CuScSnTe<sub>3</sub> in Pnma, #62
functional: r2SCAN+rVV10
nearest neighbours (Cu–Te): 2.54 Å
nearest neighbours (Sc–Te): 2.90 Å
nearest neighbours (Sn–Te): 3.19 Å

Cu<sub>9</sub>Ga<sub>2</sub>Ge in P4/mmm, #123
functional: r²SCAN
shear modulus: 52.8 GPa
Young's modulus: 141 GPa
Poisson ratio: 0.34
density: 8.88 g/cm³
hydrostatic bulk modulus: 147 GPa
universal anisotropy index: 1.1

TaMnIr2 in Pmmm, at 6 GPa
functional: PBEsol
remark: not the ground state
longest distance from Mn to its first shell of neighbours: 2.723 Å
change in volume: -2.012 %

Rb3K(BF4)4 in #11
functional: G₀W₀@r2SCAN, before the exciton
theoretical band gap by G0W0, before the exciton: 13.47 eV

La<sub>2</sub>OScZr in P4/mmm, #123
functional: r²SCAN
theoretical band gap: 0.00 eV

Ba<sub>4</sub>Sb<sub>2</sub>Se<sub>11</sub>Si in Cmc2<sub>1</sub>, #36
functional: r2SCAN+rVV10
density: 5.29 g/cm³
expt.: Ba4Sb2Se11Si (orthorhombic, Cmcm): density 5.291 g/cm³ (170 K, calculated from X-ray cell)

ramanite-(Rb) (RbB<sub>5</sub>O<sub>6</sub>(OH)<sub>4</sub>·2H<sub>2</sub>O)
functional: r²SCAN
remark: signs depend on the cell's orientation
second-harmonic coefficient (d33): -0.12 pm/V
second-harmonic coefficient (d31): 0.02 pm/V
second-harmonic coefficient (d32): 0.00 pm/V

Co<sub>4</sub>Ge<sub>6</sub>Nb in I-42m, #121
functional: PET-OMat-S (machine-learned potential)
energy of formation: -0.15 eV/atom

NbV2C in P63/mmc
functional: r²SCAN
energy of formation: -0.31 eV/atom

AsHSrZn in P3m1, #156
functional: HSE06
theoretical band gap: 2.07 eV

double perovskite Ba<sub>2</sub>DyNbO<sub>6</sub>, O-site vacancy
functional: r2SCAN with HSE06 band edges
remark: further charges may be stable; The perfect crystal gains by a distortion that a defect or a carrier set off in another calculation, so it is probably unstable at 0 K, and these numbers are for the undistorted form; 4f levels left out
transition level above valence band (+2/+1): 3.47 eV
transition level below conduction band (+2/+1): 1.02 eV
transition level above valence band (+1/0): 4.18 eV
transition level below conduction band (+1/0): 0.31 eV

Im-3m W(100) on R-3c TeO3(12-32)
functional: r2SCAN+rVV10
shortest distance across: 1.78 Å
interface dipole: -2.33 eV

Cu<sub>3</sub>Se<sub>2</sub>Tl in C2/m, #12
functional: HSE06 + SOC
undoped carriers of each sign (300 K): 1.1e+14 per cm³
undoped carriers of each sign (600 K): 1.7e+17 per cm³
undoped carriers of each sign (900 K): 2.7e+18 per cm³

MgMn7S4Se4 in P3m1, on the lattice of MgZn7S4Se4
functional: PBEsol+DMFT
largest lasting moment of a d shell in the paramagnet: 4.744 μB
largest instantaneous moment of a d shell: 4.770 μB

non-crystalline Al<sub>0.5</sub>N<sub>0.5</sub>, Te at the Al position, site average, E<sub>F</sub> = 0 at the valence band edge, reference phases: Te (trigonal), Al (fcc)
functional: r²SCAN
remark: the same calculation in HSE06 failed its lab check in oxides; a learned potential made the glass
formation energy (charge +2): 5.50 eV
formation energy (charge +1): 5.35 eV
formation energy (charge 0): 7.08 eV

Ga<sub>2</sub>Mg<sub>2</sub>N<sub>4</sub>Sr in Cm, #8, p-type transport
functional: r2SCAN + SOC
highest power factor over relaxation time (300 K): 25 ×10¹⁰ W/(m K² s)
highest power factor over relaxation time (600 K): 51 ×10¹⁰ W/(m K² s)
highest power factor over relaxation time (900 K): 66 ×10¹⁰ W/(m K² s)